Calculated properties

Compound	Symmetry	Case	Functional	Remark	Result
SrPaCl₆	R3̄	-	the RPA on the spins' coupling (on r2SCAN+U's orbitals)	too small to rank the orders	FM stabilisation energy in the random-phase approximation (RPA) 0.0 meV per magnetic atom
LiSrNiF₆	P3̄1c	-	r2SCAN+U and PBEsol+U	-	highest polar LO phonon frequency 576 cm^-1
RbKHg₂As₂	P3̄m1	calculated at 300 K	r2SCAN+rVV10	-	100 × F_cubic/F_harmonic at classical thermal displacements 28; four-phonon scattering as a percentage of all scattering of heat-carrying phonons 26; 100 × κC/(κP + κC) 4
Ti4WIr3	I4/mmm	-	DFT-r2SCAN	-	elastic tensor component C11 371 GPa; elastic tensor component C12 165 GPa; elastic tensor component C13 156 GPa; elastic tensor component C33 419 GPa; elastic tensor component C44 99.9 GPa; elastic tensor component C66 35.2 GPa
(H3O)2KAlF6	Pa-3	-	DFT-r2SCAN	-	electric field gradient Vzz at H 1.98 ×10²¹ V/m²; (Vxx − Vyy)/Vzz at the H site 0.18; unsigned quadrupole coupling constant (QCC) of H 0.137 MHz; highest pure quadrupole resonance frequency of hydrogen 0.109 MHz; electric field gradient Vzz at F 6.22 ×10²¹ V/m²; (Vxx − Vyy)/Vzz at the F site 0.82
Ba2Pd2Ga3	C2/m	-	DFT-r2SCAN	-	elastic tensor component C11 91.1 GPa; elastic tensor component C12 46.5 GPa; elastic tensor component C13 29.9 GPa; elastic tensor component C22 100 GPa; elastic tensor component C23 53.3 GPa; elastic tensor component C33 92.4 GPa
FeIr₅Al₄	P4/mmm	-	DFT-r2SCAN	-	density of states at the Fermi level with spin-orbit coupling 0.20 per eV per atom; SOC-corrected cohesive energy 5.94 eV atom⁻¹
KCrSe₂	R3̄m	calculated at 300 K	DFT-r2SCAN	-	cutoff frequency for 50% of the phonon heat transport in 100 nm grains 93 cm^-1; cutoff frequency for 90% of the phonon heat transport in 100 nm grains 149 cm^-1